Computed values

formula & symmetry & method & computed bandgap [eV] \\
\hline
HfMn6Ge6 & Immm & r2SCAN meta-GGA & 0.00 \\